Simulation summary

We ran r2SCAN on CaSiF6 [R-3] and found that its unit cell volume (hexagonal axes, 24 atoms) is 324.5 Å³ and its volume per atom is 13.52 Å³.
When Ti2GaAl [Pmmm] is calculated with PBE, the volume of the unit cell is 64.05 Å³ and the number of atoms in the cell is 4.